Computed values

NaBiTi2O6 (R3), +2.4% equibiaxial strain in (0001) by r2SCAN meta-GGA (remark: doubtful) -> m_h* (harmonic average over directions) 8.843 m_0
B4SbAsP2 (Pm), +1.5% shear, axes [010] and [001] by AM05 (remark: doubtful: the gap is so narrow that the bands may be inverted) -> m_h* (harmonic average over directions) 0.340 m_0
Sr2ZnSbBi (Cmc21) by r2SCAN meta-GGA -> m_h* (harmonic average over directions) 0.166 m_0
In3GaSb2As2 (Amm2) by HISS+SOC -> m_h* (harmonic average over directions) 0.116 m_0, enthalpy of mixing ΔH_mix from the Amm2 end members In3GaAs4 and In3GaSb4 4.071 meV atom⁻¹